Calculated properties

r2SCAN+rVV10 predicts that Mg(0001) on Ti-ended Ti2SC(0001) (211 MAX structure) has a work of separation of 2.58 J m-2, a W$_{adh}$ (upper limit 2 × metal surface energy) of 1.33 J m-2, a contact angle (CA) of 0 deg and a film–substrate separation of 2.61 Å.

r2SCAN+rVV10 gives amorphous In82Mg18 oxide (remark: a learned potential made the glass) a density ρ of 6.42 g/cm^3.

HSE06 gives CaIn$_{2}$F$_{8}$ (C2/m) a calculated band gap of 6.04 eV.

r2SCAN+U gives MgMnSc$_{2}$O$_{6}$ (R-3) a calculated minimum direct band gap of 3.00 eV.

r2SCAN gives Zn$_{2}$SnTa$_{2}$O$_{8}$ (C2/c) an energy above the hull (EAH) of 73 meV/atom, an E$_{coh}$ per atom of 5.78 eV/atom, a density ρ of 7.48 g/cm^3 and a formation energy E$_{f}$ calculated with spin–orbit coupling (SOC) of -2.324 eV/atom.

r2SCAN+rVV10 predicts that the (010) Ba$_{2}$SrAs$_{4}$ surface (Fdd2) has a surface ionization energy of 3.23 eV.

r2SCAN predicts that the (10-10) InTi$_{3}$N$_{2}$ surface (P6$_{3}$/mmc) has a r2SCAN molecular adsorption energy of NH$_{3}$ of -0.93 eV.

SCAN predicts that Hf$_{3}$TiRh$_{2}$ (P4mm) has a DOS within ~0.2 eV of E$_{F}$ of 0.631 states/eV per atom.

r2SCAN with HSE06 band edges predicts that Ca$_\text{Y}$ in YMgInS$_{4}$ (Imma) (under the most favorable growth conditions for the defect) (remark: further charges may be stable) has a formation energy at the VBM for charge state +1 of 2.49 eV, a formation energy at the VBM for charge state 0 of 1.50 eV and a formation energy at the VBM for charge state -1 of 1.97 eV.

r2SCAN predicts that Y$_{3}$Pd$_{2}$Ga$_{7}$ (Cmmm) has a principal component of the electric field gradient at the palladium site of -4.40 ×10²¹ V/m², an EFG asymmetry parameter η at the Pd site of 0.23, a magnitude of e²qQ/h at the Pd site of 70.2 MHz and a highest ν$_{NQR}$(Pd) of 20.9 MHz.

r2SCAN+rVV10 predicts that RbAgZnCl4 (P21/m) has a principal component of the electric field gradient at the zinc site of 2.09 ×10²¹ V/m², an EFG asymmetry parameter η at the Zn site of 0.84, a magnitude of e²qQ/h at the Zn site of 6.16 MHz and a highest ν$_{NQR}$(Zn) of 1.67 MHz.

r2SCAN gives Nb2RuPtSn2 (I-42d) an ε(0) of 33.0.

HSE06 with spin–orbit coupling predicts that valence-band holes in Bi$_{2}$Sb$_{2}$Te$_{3}$Se$_{3}$ (R3m) has a thermopower at 900 K for a doping level of 1e+20 cm⁻³ of 185 uV/K and a thermopower at 900 K for a doping level of 1e+21 cm⁻³ of 99 uV/K.

r2SCAN+rVV10 predicts that La$_{5}$Te$_{7}$ (C2/m) has an occupied Te 5p band center relative to the Fermi level of -3.23 eV.

r2SCAN predicts that Ru$_{4}$Ir$_{5}$ (I4/mmm) has a Ru 4d projected DOS at the Fermi level (states/eV per Ru atom) of 0.91 and an Ir 5d projected DOS at the Fermi level (states/eV per Ir atom) of 0.75.

r2SCAN+rVV10 gives NaCdInBr6 (P312) an energy above the hull (EAH) of 15 meV/atom, an E$_{coh}$ per atom of 2.74 eV/atom and a density ρ of 4.55 g/cm^3.